Simulation summary

monoclinic gallium(III) oxide, gallium-site germanium adjacent to gallium-site tin by PBE0 => Eb (Ge_Ga[1+] + Sn_Ga[1+] -> (Ge_Ga–Sn_Ga)[2+], positive means attraction) -0.37 eV
orthorhombic CaBiCr2O8 (F222, No. 22) by r²SCAN+U => slope of ln(magnetic moment) vs. ln(volume) 0.72, K 96.8 GPa